Compound; Space group; Functional; Volume of the conventional unit cell (Z = 2) [Å³]
ScRu₂P₂; I4/mmm, No. 139; DFT-PBEsol; 144.8